DFT results

[MACE-MPA-0 (machine-learned potential)] AlMo3 in Immm: unit cell volume = 123.6 Å³, number of atoms in the cell = 8
[PET-OMat-S (machine-learned potential)] SnTiCu in P63mc: unit-cell volume = 102.9 Å³, number of atoms in the cell = 6
[HSEsol] NaCl-type YbS: volume of the unit cell (Z = 4) = 178.7 Å³
[DFT (r2SCAN)] In5SnAsP2Te in P1: volume of the conventional unit cell (Z = 1) = 301.6 Å³